Simulation summary

## LaCuAl3 [I4mm]
r2SCAN results
resistivity rise at 300 K: 0.38 % per K
resistivity at 77 K: 2.0 μΩ cm
resistivity of 8nm wire along best of three axes at 300 K: 41 μΩ cm
current weighted mean free path at 300 K: 16 nm
Drude lifetime at 300 K: 18 fs
electronic thermal conductivity by Wiedemann Franz at 300 K: 51 W/(m K)

## Ti3Zn3O (titanium zinc oxide) [#227]
r2SCAN results
resistivity rise at 300 K: 0.39 % per K
resistivity at 77 K: 14 μΩ cm
resistivity of 8nm wire along best of three axes at 300 K: 150 μΩ cm
current weighted mean free path at 300 K: 1.9 nm
Drude lifetime at 300 K: 8.9 fs
electronic thermal conductivity by Wiedemann Franz at 300 K: 6.1 W/(m K)

## intermetallic Y3NiPt2Zn3 [#189]
PBEsol with spin–orbit coupling results
resistivity rise at 300 K: 0.35 % per K
resistivity at 77 K: 9.9 μΩ cm
resistivity of 8nm wire along best of three axes at 300 K: 36 μΩ cm
current weighted mean free path at 300 K: 3.7 nm
Drude lifetime at 300 K: 7.4 fs
electronic thermal conductivity by Wiedemann Franz at 300 K: 14 W/(m K)

## Hf2PdSb3 (hafnium palladium antimonide) [#115]
PBEsol with spin–orbit coupling results
resistivity rise at 300 K: 0.35 % per K
resistivity at 77 K: 8.6 μΩ cm
resistivity of 8nm wire along best of three axes at 300 K: 54 μΩ cm
current weighted mean free path at 300 K: 5.4 nm
Drude lifetime at 300 K: 8.3 fs
electronic thermal conductivity by Wiedemann Franz at 300 K: 17 W/(m K)

## intermetallic BaTl2 [#194]
r2SCAN results
resistivity rise at 300 K: 0.34 % per K
resistivity at 77 K: 9.0 μΩ cm
resistivity of 8nm wire along best of three axes at 300 K: 120 μΩ cm
current weighted mean free path at 300 K: 30 nm
Drude lifetime at 300 K: 41 fs
electronic thermal conductivity by Wiedemann Franz at 300 K: 19 W/(m K)